Computed values

orthorhombic PtCuAsSe<sub>2</sub> (#36) by r2SCAN meta-GGA -> ε<sub>2</sub>^inter(3 eV) 12, ε<sub>2</sub>^inter(5 eV) 8.2